Calculated properties

formula	space group	system	method	result
ordered Zn0.4Cd0.6Te	I-4m2	-	PET-OMat-S (machine-learned potential)	formation energy per atom -0.5 eV atom⁻¹
SO2	Aea2	pressurized to 0.5 GPa	DFT (r2SCAN)	electron effective mass m* 2.65 m_e
In4SnS3 (indium tin sulfide)	I4/mmm	-	DFT (r2SCAN)	mass per unit volume 5.940 g/cm³; mean nearest-neighbor separation 2.798 angstrom; lattice parameter along the a axis 5.776 angstrom; cell parameter along the c axis 11.30 angstrom; mean distance d_avg of the 6 nearest atoms from the Sn site 2.898 angstrom
SrZnSn(PO4)2	P-1	La substituting for Sr (LaSr)	r2SCAN with HSE06 band edges	300 K emission peak width (FWHM) for capture of a VBM hole by the 0 charge state 0.72 eV
orthorhombic Ta3N5(110) with a trigonal GeO2(10-10) overlayer	-	-	r2SCAN+rVV10 with HSE06 band edges	valence band offset (GeO2 relative to Ta3N5) -2.44 eV; conduction band offset (GeO2 relative to Ta3N5) 0.754 eV
TiTa3C4 (titanium tantalum carbide)	Pm-3m	neutral C-site vacancy (VC), carbon-rich environment, lattice site 3d at (x, y, z) = (0.5, 0, 0)	DFT (r2SCAN)	formation energy E_f 0.8 eV
intermetallic Ca3Pd8Ag	R3m	-	DFT (r2SCAN)	spectral width of the hyperbolic regime 0.00 eV; average interband ε₂ between 800 and 2500 nm 40
BaZn2GaSi (barium zinc gallium silicide)	I4mm	-	DFT (r2SCAN)	mean atomic volume 21 Å³ per atom
AuGa5Te8 (gold gallium telluride)	C2	-	r2SCAN+rVV10	barycentre of the filled part of the Te 5s band referenced to the valence band edge E_v -11.50 eV; electron occupation of the 5p subshell per tellurium atom 4.2; barycentre of the filled part of the Te 5p band referenced to the valence band edge E_v -3.08 eV
ScMnFeSi2 (scandium manganese iron silicide)	I-4m2	-	r2SCAN with spin–orbit coupling	spin magnetization μ₀M 0.68 T
Sr3FeTiO7	I4mm	-	r2SCAN+U	rigidity modulus 85 GPa; modulus of elasticity 214 GPa
Nb8AlC4 (niobium aluminum carbide)	C2/m	-	DFT (r2SCAN)	phonon-limited resistivity along the most conductive direction at room temperature 54.56 μΩ·cm